crystal, space group, case, functional, remark, result
Ga2S3, Imm2, holes, r2SCAN + spin-orbit coupling, -, highest power factor over relaxation time (300 K) 11 ×10¹⁰ W/(m K² s); highest power factor over relaxation time (600 K) 29 ×10¹⁰ W/(m K² s); highest power factor over relaxation time (900 K) 41 ×10¹⁰ W/(m K² s)
ZnBeSe2, Pmn21, holes, HSE06 + spin-orbit coupling, -, "highest power factor over relaxation time (with a coefficient of at least 100 microvolt per K, 300 K) 4.0 ×10¹⁰ W/(m K² s); highest power factor over relaxation time (with a coefficient of at least 100 microvolt per K, 600 K) 13 ×10¹⁰ W/(m K² s)"
DyRbS₂, R3̄m, holes, r2SCAN + spin-orbit coupling, -, highest power factor over relaxation time (300 K) 7.8 ×10¹⁰ W/(m K² s); highest power factor over relaxation time (600 K) 19 ×10¹⁰ W/(m K² s); highest power factor over relaxation time (900 K) 37 ×10¹⁰ W/(m K² s)
orthorhombic distrontium silicide, -, electrons as charge carriers, HSE06 + spin-orbit coupling, -, "highest power factor over relaxation time (with a coefficient of at least 100 microvolt per K, 300 K) 2.7 ×10¹⁰ W/(m K² s); highest power factor over relaxation time (with a coefficient of at least 100 microvolt per K, 600 K) 8.9 ×10¹⁰ W/(m K² s)"
GaAgCaF₆, P3̄1c, electrons as charge carriers, r2SCAN + spin-orbit coupling, -, highest power factor over relaxation time (300 K) 3.0 ×10¹⁰ W/(m K² s); highest power factor over relaxation time (600 K) 8.8 ×10¹⁰ W/(m K² s)
zinc bisulfate (Zn(HSO₄)₂), P2₁/c, holes, r2SCAN + spin-orbit coupling, -, highest power factor over relaxation time (300 K) 6.7 ×10¹⁰ W/(m K² s); highest power factor over relaxation time (600 K) 13 ×10¹⁰ W/(m K² s); highest power factor over relaxation time (900 K) 15 ×10¹⁰ W/(m K² s)
GaCd₂AgS₄, I4̄2m, electrons as charge carriers, r2SCAN + spin-orbit coupling, -, highest power factor over relaxation time (300 K) 1.6 ×10¹⁰ W/(m K² s); highest power factor over relaxation time (600 K) 4.5 ×10¹⁰ W/(m K² s); highest power factor over relaxation time (900 K) 8.1 ×10¹⁰ W/(m K² s)
KY2CuS4, Cmcm, electrons, HSE06 + spin-orbit coupling, -, highest power factor over relaxation time (300 K) 5.5 ×10¹⁰ W/(m K² s); highest power factor over relaxation time (600 K) 15 ×10¹⁰ W/(m K² s); highest power factor over relaxation time (900 K) 25 ×10¹⁰ W/(m K² s)
MgCu₂SiSe₂S₂, C2, electrons as charge carriers, r2SCAN + spin-orbit coupling, -, highest power factor over relaxation time (300 K) 5.5 ×10¹⁰ W/(m K² s); highest power factor over relaxation time (600 K) 25 ×10¹⁰ W/(m K² s); highest power factor over relaxation time (900 K) 51 ×10¹⁰ W/(m K² s)
Ti₂CaO₅, C2, holes, HSE06 + spin-orbit coupling, "The holes are so heavy that they may hop rather than move in bands, which the calculation assumes", highest power factor over relaxation time (300 K) 6.3 ×10¹⁰ W/(m K² s); highest power factor over relaxation time (600 K) 9.5 ×10¹⁰ W/(m K² s); highest power factor over relaxation time (900 K) 11 ×10¹⁰ W/(m K² s)
NH₆InP₂O₆, P6₃mc, holes, HSE06 + spin-orbit coupling, -, highest power factor over relaxation time (300 K) 8.2 ×10¹⁰ W/(m K² s); highest power factor over relaxation time (600 K) 14 ×10¹⁰ W/(m K² s); highest power factor over relaxation time (900 K) 16 ×10¹⁰ W/(m K² s)
ErAgGe, P-62m, holes, r2SCAN + spin-orbit coupling, "The undoped crystal's own electrons and holes change the coefficient by 10 μV/K or more up to 10²⁰ per cm³ at 300 K, up to 10²¹ at 600 K and up to 10²¹ at 900 K, and the second set's often at heavier doping and lower temperature too. Those values, of which some even have their sign reversed, hang on the overlap, and on giving electrons and holes the same relaxation time. r2SCAN can close a real gap. In the DFT code and without spin-orbit coupling, HSE06 gives these bands no gap", highest power factor over relaxation time (300 K) 4.7 ×10¹⁰ W/(m K² s); highest power factor over relaxation time (600 K) 12 ×10¹⁰ W/(m K² s); highest power factor over relaxation time (900 K) 16 ×10¹⁰ W/(m K² s)